crystal	symmetry	case	theory	remark	result
zircon-type HfSiO4	-	P-La pair (P_Si–La_Hf)	r2SCAN	-	transition level ε(0/+1) measured from the VBM -0.11 eV; transition level ε(−2/0) measured from the VBM 5.06 eV
huntite-type HoAl3B4O12	-	Si-for-B substitution (Si_B), 9e Wyckoff site, (x, y, z) = (0.44, 0, 0.5)	HSE06	4f levels left out	transition level ε(−1/+1) measured from the VBM 5.37 eV; transition level ε(−1/+1) measured down from the CBM 2.16 eV
SnAg2BaSe4	I222	Al-for-Sn substitution (Al_Sn)	r2SCAN+rVV10 with HSE06 band edges	Its formation energy is below zero at every Fermi level, so either the crystal takes up this defect in bulk, or a competing phase that would limit it isn't listed	acceptor ionization energy (−1/0) 0.03 eV; transition level ε(−1/0) measured down from the CBM 0.83 eV
AlGaCu2Se2S2	C2	N-for-S substitution (N_S)	HSE06	further charges may be stable	acceptor ionization energy (−1/0) 0.42 eV; transition level ε(−1/0) measured down from the CBM 1.75 eV